[DFT-PBE] LiMgCuGe (F-43m): formation energy from the elements = -0.2 eV atom⁻¹
[DFT-HSE06] K3TlF4 (potassium thallium fluoride) (Pm-3m, No. 221): formation energy from the elements = -2.5 eV atom⁻¹
[DFT-r2SCAN] Ca-Eu-Pb compound CaEuPb (Pnma, No. 62): formation energy from the elements = -0.7 eV atom⁻¹
[r2SCAN+U] CuNiO2 (copper nickel oxide) (P4/mmm, No. 123): formation energy from the elements = -0.9 eV atom⁻¹
[DFT-r2SCAN] CoNi2Ge3 (P63/mmc): formation energy from the elements = -0.2 eV atom⁻¹
[DFT-r2SCAN] Ni2Pt3O8 (nickel platinum oxide) (R-3m, No. 166): formation energy from the elements = -0.7 eV atom⁻¹
[DFT-PBE] Re2Cu (P63/mmc): formation energy from the elements = 0.2 eV atom⁻¹
[DFT-r2SCAN] Y-Au-Ga compound Y3Au3Ga8 (Immm, No. 71): formation energy from the elements = -0.6 eV atom⁻¹
[DFT-r2SCAN] LiAu3As2 (lithium gold arsenide) (Cm, No. 8), spin-paired calculation: formation energy from the elements = -0.1 eV atom⁻¹
[r2SCAN+rVV10] AgZn2InTe4 (silver zinc indium telluride) (I-42m, No. 121): formation energy from the elements = -0.4 eV atom⁻¹
[DFT-PBEsol] ScTaO4 (scandium tantalum oxide) (I-4m2, No. 119): formation energy from the elements = -3.3 eV atom⁻¹
[DFT-r2SCAN] Li-Mg-Tl compound LiMgTl2 (R-3m, No. 166): formation energy from the elements = -0.1 eV atom⁻¹